Ca6NbO8 (Fm-3m); r2SCAN; V/N 14.3 Å3/atom
orthorhombic YPdSn (Pnma); r2SCAN; bulk modulus K 100 GPa
monoclinic fluorophenol (P2<sub>1</sub>); r²SCAN+rVV10; number of electrons in occupied 2p states per C atom 2.7; VBM-referenced center of mass of the occupied C 2p partial DOS -4.70 eV; number of electrons in occupied 1s states per H atom 0.6; VBM-referenced center of mass of the occupied H 1s partial DOS -6.01 eV; number of electrons in occupied 2p states per O atom 4.7; VBM-referenced center of mass of the occupied O 2p partial DOS -5.13 eV
B3 zinc(II) oxide, under uniaxial strain of +2.4% in the [001] direction; LDA; wavenumber of the lowest-lying optical phonon at the Brillouin zone centre (negative if imaginary) 398.6 cm-1